Computed values

According to r2SCAN, tetragonal Mn2FeRu [I4/mmm, #139] has a nearest-neighbour Fe–Ru distance of 2.60 Å and a Mn–Mn nearest-neighbor distance of 2.60 Å.